Computed values

Q: What does r2SCAN give for orthorhombic Sc5Rh2Ga5 (#71)?
A: The plasma frequency is 2.27 eV, the rms Fermi velocity is 2.11 ×10⁵ m/s, the resistivity times mean free path is 23.3 ×10⁻¹⁶ Ω m², the lowest plasma frequency is 1.85 eV, the highest plasma frequency is 2.73 eV and the resistivity times mean free path along best axis is 16.2 ×10⁻¹⁶ Ω m².

Task: estimate the r2SCAN result for tetragonal VPd2Au2 (#139).
Answer: plasma frequency 4.73 eV, rms Fermi velocity 4.34 ×10⁵ m/s, resistivity times mean free path 10.9 ×10⁻¹⁶ Ω m², lowest plasma frequency 3.33 eV, highest plasma frequency 5.30 eV and resistivity times mean free path along best axis 8.85 ×10⁻¹⁶ Ω m²

Q: What does r2SCAN give for tetragonal Nb2Co5GaB2 (#127)?
A: The plasma frequency is 2.74 eV, the rms Fermi velocity is 2.37 ×10⁵ m/s, the resistivity times mean free path is 17.6 ×10⁻¹⁶ Ω m², the lowest plasma frequency is 2.22 eV, the highest plasma frequency is 3.56 eV and the resistivity times mean free path along best axis is 10.6 ×10⁻¹⁶ Ω m².

Q: What does r2SCAN give for orthorhombic La2MgGe3 (#62)?
A: The plasma frequency is 0.90 eV, the rms Fermi velocity is 2.93 ×10⁵ m/s, the resistivity times mean free path is 197 ×10⁻¹⁶ Ω m², the lowest plasma frequency is 0.75 eV, the highest plasma frequency is 1.02 eV and the resistivity times mean free path along best axis is 159 ×10⁻¹⁶ Ω m².

Task: estimate the r2SCAN result for orthorhombic TaNbGe (#69).
Answer: plasma frequency 3.42 eV, rms Fermi velocity 3.42 ×10⁵ m/s, resistivity times mean free path 15.8 ×10⁻¹⁶ Ω m², lowest plasma frequency 3.01 eV, highest plasma frequency 3.92 eV and resistivity times mean free path along best axis 12.1 ×10⁻¹⁶ Ω m²

Q: What does r2SCAN+rVV10 give for orthorhombic HfBi (#59)?
A: The plasma frequency is 4.70 eV, the rms Fermi velocity is 7.77 ×10⁵ m/s, the resistivity times mean free path is 17.7 ×10⁻¹⁶ Ω m², the lowest plasma frequency is 2.17 eV, the highest plasma frequency is 6.94 eV and the resistivity times mean free path along best axis is 8.55 ×10⁻¹⁶ Ω m².

Task: estimate the r2SCAN+rVV10 result for cubic Y2InTe4 (#227).
Answer: plasma frequency 2.36 eV, rms Fermi velocity 4.79 ×10⁵ m/s and resistivity times mean free path 43.7 ×10⁻¹⁶ Ω m²

Q: What does r2SCAN give for triclinic Co4Al11 (#2)?
A: The plasma frequency is 3.19 eV, the rms Fermi velocity is 3.96 ×10⁵ m/s, the resistivity times mean free path is 20.8 ×10⁻¹⁶ Ω m², the lowest plasma frequency is 2.47 eV, the highest plasma frequency is 3.69 eV and the resistivity times mean free path along best axis is 16.0 ×10⁻¹⁶ Ω m².

Task: estimate the r2SCAN result for hexagonal HfCuAl (#189).
Answer: plasma frequency 2.16 eV, rms Fermi velocity 3.18 ×10⁵ m/s, resistivity times mean free path 35.1 ×10⁻¹⁶ Ω m², lowest plasma frequency 2.12 eV, highest plasma frequency 2.24 eV and resistivity times mean free path along best axis 34.3 ×10⁻¹⁶ Ω m²

Task: estimate the r2SCAN result for hexagonal Nd2Ni12P7 (#174).
Answer: plasma frequency 2.03 eV, rms Fermi velocity 2.13 ×10⁵ m/s, resistivity times mean free path 28.4 ×10⁻¹⁶ Ω m², lowest plasma frequency 1.36 eV, highest plasma frequency 2.94 eV and resistivity times mean free path along best axis 14.3 ×10⁻¹⁶ Ω m²

Q: What does r2SCAN give for tetragonal Ba2Au4Ge3As (#115)?
A: The plasma frequency is 4.05 eV, the rms Fermi velocity is 5.65 ×10⁵ m/s, the resistivity times mean free path is 18.7 ×10⁻¹⁶ Ω m², the lowest plasma frequency is 2.23 eV, the highest plasma frequency is 4.70 eV and the resistivity times mean free path along best axis is 14.1 ×10⁻¹⁶ Ω m².

Q: What does r2SCAN give for MgPdAgGe (F-43m)?
A: The plasma frequency is 6.23 eV, the rms Fermi velocity is 9.67 ×10⁵ m/s and the resistivity times mean free path is 12.3 ×10⁻¹⁶ Ω m².

Task: estimate the r2SCAN result for orthorhombic Y3RuPt2InSn2 (#38).
Answer: plasma frequency 3.26 eV, rms Fermi velocity 3.49 ×10⁵ m/s, resistivity times mean free path 17.5 ×10⁻¹⁶ Ω m², lowest plasma frequency 2.72 eV, highest plasma frequency 3.91 eV and resistivity times mean free path along best axis 11.8 ×10⁻¹⁶ Ω m²

Q: What does r2SCAN give for orthorhombic Mg2Rh3Sb (#65)?
A: The plasma frequency is 3.97 eV, the rms Fermi velocity is 4.82 ×10⁵ m/s, the resistivity times mean free path is 18.2 ×10⁻¹⁶ Ω m², the lowest plasma frequency is 3.05 eV, the highest plasma frequency is 4.40 eV and the resistivity times mean free path along best axis is 13.8 ×10⁻¹⁶ Ω m².

Task: estimate the r2SCAN result for trigonal Ti4Pd3Zn2 (#164).
Answer: plasma frequency 2.57 eV, rms Fermi velocity 2.80 ×10⁵ m/s, resistivity times mean free path 22.6 ×10⁻¹⁶ Ω m², lowest plasma frequency 2.29 eV, highest plasma frequency 3.04 eV and resistivity times mean free path along best axis 17.9 ×10⁻¹⁶ Ω m²

Q: What does r2SCAN give for orthorhombic NiCu2Zn2 (#65)?
A: The plasma frequency is 7.35 eV, the rms Fermi velocity is 10.1 ×10⁵ m/s, the resistivity times mean free path is 9.55 ×10⁻¹⁶ Ω m², the lowest plasma frequency is 6.83 eV, the highest plasma frequency is 8.15 eV and the resistivity times mean free path along best axis is 8.38 ×10⁻¹⁶ Ω m².

Q: What does r2SCAN give for cubic ordered IrGa0.5Al0.5 (#225)?
A: The plasma frequency is 4.59 eV, the rms Fermi velocity is 6.97 ×10⁵ m/s and the resistivity times mean free path is 20.7 ×10⁻¹⁶ Ω m².

Q: What does r2SCAN give for orthorhombic Y3RhIr2Zn2In (#38)?
A: The plasma frequency is 3.41 eV, the rms Fermi velocity is 3.84 ×10⁵ m/s, the resistivity times mean free path is 17.7 ×10⁻¹⁶ Ω m², the lowest plasma frequency is 3.12 eV, the highest plasma frequency is 3.60 eV and the resistivity times mean free path along best axis is 14.6 ×10⁻¹⁶ Ω m².

Q: What does r2SCAN give for orthorhombic SmIrSb (#62)?
A: The plasma frequency is 3.46 eV, the rms Fermi velocity is 4.71 ×10⁵ m/s, the resistivity times mean free path is 20.4 ×10⁻¹⁶ Ω m², the lowest plasma frequency is 2.70 eV, the highest plasma frequency is 4.60 eV and the resistivity times mean free path along best axis is 11.2 ×10⁻¹⁶ Ω m².

Task: estimate the r2SCAN result for Ag6ThF12 (R-3).
Answer: plasma frequency 0.44 eV, rms Fermi velocity 0.41 ×10⁵ m/s, resistivity times mean free path 115 ×10⁻¹⁶ Ω m², lowest plasma frequency 0.29 eV, highest plasma frequency 0.49 eV and resistivity times mean free path along best axis 94.4 ×10⁻¹⁶ Ω m²

Q: What does r2SCAN give for monoclinic Zr6CS3 (#14)?
A: The plasma frequency is 2.49 eV, the rms Fermi velocity is 2.76 ×10⁵ m/s, the resistivity times mean free path is 24.2 ×10⁻¹⁶ Ω m², the lowest plasma frequency is 2.08 eV, the highest plasma frequency is 3.01 eV and the resistivity times mean free path along best axis is 17.1 ×10⁻¹⁶ Ω m².

Task: estimate the r2SCAN result for cubic Ce2Ni21B6 (#225).
Answer: plasma frequency 2.63 eV, rms Fermi velocity 1.84 ×10⁵ m/s and resistivity times mean free path 14.9 ×10⁻¹⁶ Ω m²

Q: What does r2SCAN give for Sc2Ir5InSi2 (P4/mbm)?
A: The plasma frequency is 4.03 eV, the rms Fermi velocity is 6.26 ×10⁵ m/s, the resistivity times mean free path is 19.8 ×10⁻¹⁶ Ω m², the lowest plasma frequency is 1.63 eV, the highest plasma frequency is 6.58 eV and the resistivity times mean free path along best axis is 7.54 ×10⁻¹⁶ Ω m².

Task: estimate the r2SCAN result for orthorhombic LaPd4Sb (#65).
Answer: plasma frequency 4.47 eV, rms Fermi velocity 5.72 ×10⁵ m/s, resistivity times mean free path 15.2 ×10⁻¹⁶ Ω m², lowest plasma frequency 3.47 eV, highest plasma frequency 4.92 eV and resistivity times mean free path along best axis 12.2 ×10⁻¹⁶ Ω m²

Task: estimate the r2SCAN+U+rVV10 result for Cu2SbBr6 (C2/m).
Answer: plasma frequency 0.96 eV, rms Fermi velocity 1.74 ×10⁵ m/s, resistivity times mean free path 98.5 ×10⁻¹⁶ Ω m², lowest plasma frequency 0.40 eV, highest plasma frequency 1.32 eV and resistivity times mean free path along best axis 51.1 ×10⁻¹⁶ Ω m²

Q: What does r2SCAN give for tetragonal NbV2Fe3 (#123)?
A: The plasma frequency is 4.53 eV, the rms Fermi velocity is 3.73 ×10⁵ m/s, the resistivity times mean free path is 9.59 ×10⁻¹⁶ Ω m², the lowest plasma frequency is 3.24 eV, the highest plasma frequency is 5.05 eV and the resistivity times mean free path along best axis is 7.92 ×10⁻¹⁶ Ω m².

Q: What does r2SCAN give for monoclinic Ag3Au2Zn9 (#12)?
A: The plasma frequency is 6.32 eV, the rms Fermi velocity is 10.3 ×10⁵ m/s, the resistivity times mean free path is 13.5 ×10⁻¹⁶ Ω m², the lowest plasma frequency is 5.45 eV, the highest plasma frequency is 7.48 eV and the resistivity times mean free path along best axis is 9.97 ×10⁻¹⁶ Ω m².

Q: What does r2SCAN give for Y2Ir4Ga3Ge (P-4m2)?
A: The plasma frequency is 4.10 eV, the rms Fermi velocity is 4.88 ×10⁵ m/s, the resistivity times mean free path is 15.3 ×10⁻¹⁶ Ω m², the lowest plasma frequency is 3.08 eV, the highest plasma frequency is 4.53 eV and the resistivity times mean free path along best axis is 12.5 ×10⁻¹⁶ Ω m².

Q: What does r2SCAN give for BaPd2F11 (I4/mcm)?
A: The plasma frequency is 0.71 eV, the rms Fermi velocity is 0.63 ×10⁵ m/s, the resistivity times mean free path is 65.9 ×10⁻¹⁶ Ω m², the lowest plasma frequency is 0.29 eV, the highest plasma frequency is 0.85 eV and the resistivity times mean free path along best axis is 47.6 ×10⁻¹⁶ Ω m².

Q: What does r2SCAN give for hexagonal AuIn3Ga3Ge2 (#189)?
A: The plasma frequency is 6.13 eV, the rms Fermi velocity is 9.27 ×10⁵ m/s, the resistivity times mean free path is 13.1 ×10⁻¹⁶ Ω m², the lowest plasma frequency is 5.90 eV, the highest plasma frequency is 6.57 eV and the resistivity times mean free path along best axis is 11.7 ×10⁻¹⁶ Ω m².

Task: estimate the r2SCAN result for monoclinic Sc3AsTe2 (#15).
Answer: plasma frequency 3.24 eV, rms Fermi velocity 3.98 ×10⁵ m/s, resistivity times mean free path 20.0 ×10⁻¹⁶ Ω m², lowest plasma frequency 2.44 eV, highest plasma frequency 3.86 eV and resistivity times mean free path along best axis 15.1 ×10⁻¹⁶ Ω m²

Q: What does r2SCAN give for FeCo2SnN (P4/mmm)?
A: The plasma frequency is 2.58 eV, the rms Fermi velocity is 3.30 ×10⁵ m/s, the resistivity times mean free path is 25.5 ×10⁻¹⁶ Ω m², the lowest plasma frequency is 2.30 eV, the highest plasma frequency is 3.07 eV and the resistivity times mean free path along best axis is 18.3 ×10⁻¹⁶ Ω m².